crystal; space group; method; phonon entropy S_ph(50 K) [J/(mol K)]; phonon entropy S_ph(100 K) [J/(mol K)]; phonon entropy S_ph(200 K) [J/(mol K)]; phonon entropy S_ph(298 K) [J/(mol K)]; phonon entropy S_ph(600 K) [J/(mol K)]; phonon entropy S_ph(1000 K) [J/(mol K)]
CaAg2; Imma, orthorhombic; DFT (r2SCAN); 22.8; 56.7; 102.6; 131.4; 183.0; 220.8